{"formula": "V₆Mo₅Si", "sg": "Immm", "xc": "DFT-r2SCAN", "modulus of rigidity (G) [GPa]": 84.7, "E-modulus [GPa]": 226, "Poisson ratio (ν)": 0.34, "theoretical density [g/cm³]": 8.00, "bulk modulus −V(∂P/∂V) [GPa]": 230, "universal anisotropy index A^U": 0.18}
{"formula": "RuTe2", "sg": "Pa-3", "experiment": "density = 9.066 g/cm³ (pyrite)", "xc": "DFT-r2SCAN", "modulus of rigidity (G) [GPa]": 85.3, "E-modulus [GPa]": 207, "Poisson ratio (ν)": 0.21, "theoretical density [g/cm³]": 8.85, "bulk modulus −V(∂P/∂V) [GPa]": 120, "universal anisotropy index A^U": 0.19}